Calculations on CsK2ScP2O8 (P-3m1, trigonal) with SevenNet-l3i5 (machine-learned potential) yield a conventional cell volume of 214.9 Å³ and a number of formula units Z of 1.
With r2SCAN, we obtain for AgP3O8 (C2/m, monoclinic) a volume of the unit cell (24 atoms) of 284.9 Å³.
With r2SCAN+D3(BJ), we obtain for carbon ditelluride (CTe2) (Pnma, orthorhombic) a unit cell volume of 418.5 Å³ and a number of atoms in the cell of 12.
Calculations on GaGe3As (R-3m, rhombohedral) with r2SCAN+D4 yield a conventional cell volume (hexagonal axes) of 680.7 Å³ and a number of atoms in the cell of 30.